formula; space group; method; result
trigonal magnesium cadmium oxide Mg2CdO3; P-3m1; PET-OMat-S (machine-learned potential); "unit cell volume (6 atoms) 65.81 Å³; volume per atom 10.97 Å³"
tetragonal Ca-Pr-Ni compound CaPr2Ni2; P4/mbm; DFT (r2SCAN); "volume of the conventional unit cell 243.8 Å³; number of formula units Z 2"
trigonal AlSiO3; P-31m; DFT (r2SCAN); "cell volume (Z = 2) 107.4 Å³; volume per atom 10.74 Å³"
alpha-PbO2-type tin dioxide; Pbcn; DFT (PBE); "volume of the conventional unit cell 148.5 Å³; number of atoms in the cell 12"
hexagonal cesium rubidium potassium arsenide Cs4RbKAs2; P-6m2; r2SCAN+rVV10; "conventional cell volume 350.6 Å³; number of formula units Z 1"
cubic Ti-Pt-Cu-In compound TiPtCuIn; F-43m; DFT (r2SCAN); "unit cell volume 252.9 Å³; number of atoms in the cell 16; volume per atom 15.81 Å³"
KTlCdSnTe4; I222; DFT (r2SCAN); unit cell volume (16 atoms) 550.3 Å³
orthorhombic Sb5GaP5As; Pmm2; DFT (PBEsol); unit cell volume (Z = 1) 312.1 Å³
tetragonal Ba-Cu-Ag-Bi compound Ba4CuAgBi2; P4/mmm; r2SCAN+rVV10; unit-cell volume (Z = 1) 287.4 Å³
monoclinic Ca-Pd-In compound Ca2Pd2In; C2/c; DFT (r2SCAN); "unit cell volume (Z = 4) 458.7 Å³; volume per atom 22.94 Å³"
rhombohedral zinc hafnium oxide ZnHfO3; R3c; hybrid DFT (HSE06); "volume of the conventional unit cell (hexagonal axes) 347.7 Å³; number of formula units Z 6"
monoclinic yttrium nickelate; -; hybrid DFT (HSE06); volume of the unit cell (Z = 4) 210.4 Å³
AgMn3Cl8; C2/m; r2SCAN+rVV10; "cell volume 543.1 Å³; number of atoms in the cell 24"
tetragonal sodium indium sulfide Na7InS3; I4/mmm; r2SCAN+rVV10; unit-cell volume (Z = 4) 1027 Å³
tetragonal Li2SiN2; I4/mmm; AM05; conventional cell volume (10 atoms) 143.4 Å³
Cu2HgSnS2TeSe; Cm; DFT (r2SCAN); "conventional cell volume 388.2 Å³; number of formula units Z 2"
Ta2Pt2SSe7; Pm; PBE+D3(BJ); "unit cell volume 247.3 Å³; number of formula units Z 1"
trigonal zinc rhenium chloride ZnReCl6; P-31c; r2SCAN+rVV10; cell volume (Z = 2) 372.0 Å³
orthorhombic AuNO3; Cmcm; DFT (r2SCAN); cell volume V (Z = 4) 317.8 Å³
rhombohedral GaAl3InCuS8; R3m; PBEsol0; "cell volume (hexagonal axes) 762.6 Å³; number of atoms in the cell 42"
trigonal potassium calcium mercury fluoride K3CaHg2F9; P-3m1; DFT (r2SCAN); "unit-cell volume 271.6 Å³; number of atoms in the cell 15; volume per atom 18.11 Å³"
NbSeBr; R3m; DFT (r2SCAN); "unit cell volume (hexagonal axes, 36 atoms) 877.0 Å³; volume per atom 24.36 Å³"
monoclinic germanium tetrafluoride; C2/c; PET-MAD-S 1.6+D3(BJ) (machine-learned potential); "cell volume V 275.0 Å³; number of atoms in the cell 20"
Rb2KInF6; P21/c; DFT (r2SCAN); unit-cell volume (Z = 2) 375.2 Å³